DFT results

Crystal, Symmetry, Case, experiment, Method, Electronic heat capacity coefficient γ [mJ/(mol K²)]
ZrCo2Ni4, -, "(101) film, about 11 Å thick (on the ordered crystal's own axes), with Pt for the outermost Ni", -, PBEsol+DMFT, 71.54
Sn3Co6V2Ti, Immm, -, -, PBEsol+DMFT, 127.1
ZnCo6Ti5, Immm, "(001) face, t_film = 6.2 Å", -, PBEsol+DMFT, 25.12
hexagonal NiS, -, -, "Sommerfeld coefficient = 7.12 mJ/(mol K²) (nickel arsenide structure, metallic phase stabilised by non-stoichiometry)", PBEsol+DMFT, 4.000